Simulation summary

- Cs3Dy2YS6 in #12: r2SCAN+rVV10 electron effective mass m* 0.48 m_0
- strontium metasilicate in #167: DFT (r2SCAN) electron effective mass m* 0.48 m_0
- Hf3TeSe2H3I3 in #8: DFT (r2SCAN) (remark: doubtful) electron effective mass m* 0.63 m_0
- Sr4N2ICl in #166: r2SCAN+rVV10 electron effective mass m* 0.53 m_0